DFT results

DFT (r2SCAN) gives MgHf2FeIr2Al2 (space group P-4m2) a formation energy from the elements of -0.68 eV/atom.

PET-OMat-S+D3(BJ) (machine-learned potential) predicts that Mg₄BiAsN₆ (space group Cm) has a formation energy from the elements of -0.41 eV/atom.